According to DFT (PBEsol), trigonal KAsSeO6 in P312 has a volume of 13.7 Å³ per atom.